Calculations on SrGeAs2O8 [C2/m] with HSE06 yield a calculated smallest direct gap of 5.152 eV, a hole mass (harmonic mean over directions) of 1.898 m_e, a shear modulus (Hill average) of 49.35 GPa, a Young's modulus (Hill average) of 120.1 GPa, a Poisson's ratio (Hill average) of 0.217 and a longitudinal speed of sound in a polycrystal of 5.477 km/s.
Calculations on Ti2TaPt3 [Imma] with r2SCAN yield a states at the Fermi level per eV per atom of its element (Ti 3d) of 0.91, a states at the Fermi level per eV per atom of its element (Ta 5d) of 0.78 and a states at the Fermi level per eV per atom of its element (Pt 5d) of 0.25.
Calculations on the Sr-Ag-In compound Sr₂Ag₂In [C2/c] with r2SCAN yield a field gradient Vzz (In) of -1.37 ×10²¹ V/m², a field gradient's asymmetry (In) of 0.09, a quadrupole coupling size (In) of 25.5 MHz and a highest NQR line (In) of 4.25 MHz.
With r2SCAN, we obtain for La3In2Ga [P-3m1] (+0.75% uniaxial strain along [11-20]) a lowest optical phonon at the zone centre (negative if imaginary) of 59.18 cm⁻¹.
Calculations on BiGeSbO₆ [P3̄1c] (temp. 600 K) with r2SCAN yield a lattice thermal conductivity (a) of 3.6 W/(m K), a lattice thermal conductivity (b) of 3.6 W/(m K) and a lattice thermal conductivity (c) of 2.7 W/(m K).
With r2SCAN+rVV10 with HSE06 band edges, we obtain for a Cr substitutional on Mo in orthorhombic MoO₃ a unpaired electrons (charge +2) of 0.00, a unpaired electrons (charge 0) of 0.00 and a unpaired electrons (charge -1) of 1.
With r2SCAN with HSE06 band edges, we obtain for a Se-site vacancy in ordered ZnSe₀.₅S₀.₅ [P4̄m2] (at the allowed chemical potentials that minimize its formation energy) (remark: further charges may be stable) a formation energy with Fermi level at valence band top (charge +2) of -0.69 eV, a formation energy with Fermi level at valence band top (charge +1) of 1.04 eV, a formation energy with Fermi level at valence band top (charge 0) of 2.05 eV, a formation energy with Fermi level at valence band top (charge -1) of 4.45 eV and a formation energy with Fermi level at valence band top (charge -2) of 6.76 eV.
With r2SCAN, we obtain for a neutral Rh-site vacancy in Heusler LiRhGa₂ (supercell size: 64 atoms) a mean outward shift of the defect site's first shell of neighbours of -0.091 Å and a largest shift of a host atom of 0.099 Å.